Calculated properties

Compound	Symmetry	Functional	DOS at the Fermi level [per eV per atom]
SrAg3Ni4O12	Im-3, No. 204	r2SCAN+U	0.24